Calculated properties

orthorhombic MnGa2Si3 (Cmmm) by r2SCAN → volume 18 Å^3/atom
monoclinic TlAg2CrCl8 (P2/m) by r²SCAN+U+rVV10 → volume 24 Å^3/atom
monoclinic ordered Sc0.75Al0.25N (C2/m), (001) biaxial strain, ε = +0.75% by vdW-DF2 → volume 11 Å^3/atom
tetragonal Cu2ZnGeTe4 (I-4) by HSE06 → volume 28 Å^3/atom
Sn0.104Ge0.896Se (Pnma), substitutionally disordered alloy by r²SCAN+rVV10 → volume 24 Å^3/atom
tetragonal ordered BaIn2.5Al1.5 (P-4m2), (001) biaxial strain, ε = -1.5% by PBEsol → volume 26 Å^3/atom
trigonal Ta2MoAl8Ni (P3m1) by PBEsol → volume 15 Å^3/atom
δ-Pd2Al3 by vdW-DF-cx → volume 16 Å^3/atom
ZnGeAsP (I212121) by HSEsol → volume 21 Å^3/atom
TaW3S5Se3 (Cm), +1% biaxial strain in the (100) plane by rev-vdW-DF2 → volume 20 Å^3/atom
MgCd2ZnSe4 (P3m1) by LDA → volume 26 Å^3/atom
trigonal Mg2SeCl2 (P-3m1) by PET-OMAD-S+D3(BJ) (machine-learned potential) → volume 20 Å^3/atom